Simulation summary

HSE06 gives the (100) facet of La<sub>6</sub>CN<sub>2</sub> [#2] (10.7 Å thick film) a vacuum work function of 2.4 eV.